First-principles data

| Crystal | Space group | Theory | Result |
|---|---|---|---|
| HgLiCsF$_{4}$ | P2$_{1}$/m | r2SCAN | electric field gradient (EFG) V$_{zz}$ at cesium nuclei 7.23 ×10²¹ V/m²; electric field gradient asymmetry η at the cesium nucleus 0.87; magnitude of C$_{Q}$(Cs) 0.600 MHz; max. NQR freq. (Cs) 0.118 MHz; electric field gradient (EFG) V$_{zz}$ at lithium nuclei -0.069 ×10²¹ V/m²; electric field gradient asymmetry η at the lithium nucleus 0.15 |
| MnScLaGe$_{2}$ | I$\bar{4}$m2 | r2SCAN | electric field gradient (EFG) V$_{zz}$ at germanium nuclei 10.7 ×10²¹ V/m²; electric field gradient asymmetry η at the germanium nucleus 0.92; magnitude of C$_{Q}$(Ge) 50.8 MHz; max. NQR freq. (Ge) 7.85 MHz |
| CdI2-type TiTe$_{2}$ | - | r2SCAN+rVV10 | electric field gradient (EFG) V$_{zz}$ at titanium nuclei -2.76 ×10²¹ V/m²; electric field gradient asymmetry η at the titanium nucleus 0.00; magnitude of C$_{Q}$(Ti) 16.5 MHz; max. NQR freq. (Ti) 3.53 MHz; electric field gradient (EFG) V$_{zz}$ at tellurium nuclei -8.35 ×10²¹ V/m²; electric field gradient asymmetry η at the tellurium nucleus 0.00 |
| FeMnSc$_{2}$Ge$_{2}$C | Cm | r2SCAN | electric field gradient (EFG) V$_{zz}$ at manganese nuclei -5.23 ×10²¹ V/m²; electric field gradient asymmetry η at the manganese nucleus 0.28; magnitude of C$_{Q}$(Mn) 41.8 MHz; max. NQR freq. (Mn) 12.3 MHz; electric field gradient (EFG) V$_{zz}$ at iron nuclei -5.99 ×10²¹ V/m²; electric field gradient asymmetry η at the iron nucleus 0.25 |
| AuNiLa$_{2}$C | P4/mmm | r2SCAN | electric field gradient (EFG) V$_{zz}$ at lanthanum nuclei -27.5 ×10²¹ V/m²; electric field gradient asymmetry η at the lanthanum nucleus 0.22; magnitude of C$_{Q}$(La) 137 MHz; max. NQR freq. (La) 29.2 MHz; electric field gradient (EFG) V$_{zz}$ at nickel nuclei -5.48 ×10²¹ V/m²; electric field gradient asymmetry η at the nickel nucleus 0.00 |
| SrScIn2 | P4/mmm | r2SCAN | electric field gradient (EFG) V$_{zz}$ at scandium nuclei -1.05 ×10²¹ V/m²; electric field gradient asymmetry η at the scandium nucleus 0.00; magnitude of C$_{Q}$(Sc) 5.57 MHz; max. NQR freq. (Sc) 1.19 MHz; electric field gradient (EFG) V$_{zz}$ at strontium nuclei -1.47 ×10²¹ V/m²; electric field gradient asymmetry η at the strontium nucleus 0.00 |
| Cs5BrCl4 | I4/m | r2SCAN+rVV10 | electric field gradient (EFG) V$_{zz}$ at bromine nuclei -0.88 ×10²¹ V/m²; electric field gradient asymmetry η at the bromine nucleus 0.00; magnitude of C$_{Q}$(Br) 6.55 MHz; max. NQR freq. (Br) 3.28 MHz; electric field gradient (EFG) V$_{zz}$ at chlorine nuclei -0.23 ×10²¹ V/m²; electric field gradient asymmetry η at the chlorine nucleus 0.12 |
| GaCs$_{3}$Te$_{3}$ | C2/m | r2SCAN+rVV10 | electric field gradient (EFG) V$_{zz}$ at gallium nuclei 4.84 ×10²¹ V/m²; electric field gradient asymmetry η at the gallium nucleus 0.66; magnitude of C$_{Q}$(Ga) 20.0 MHz; max. NQR freq. (Ga) 10.7 MHz |